Computed values

With r2SCAN+rVV10, we obtain for rhombohedral Bi2Se3 (R-3m) a calculated derivative of the energy gap with respect to ln V of 4.19 eV, a pressure coefficient of the energy gap (dE_g/dp) of -135.8 meV per GPa and a calculated derivative of the smallest direct bandgap with respect to ln V of 4.19 eV.
With r2SCAN+rVV10, we obtain for Cs3W5S10F3 (P-1, triclinic) a calculated derivative of the energy gap with respect to ln V of 0.57 eV, a pressure coefficient of the energy gap (dE_g/dp) of -26.8 meV per GPa and a calculated derivative of the smallest direct bandgap with respect to ln V of 1.40 eV.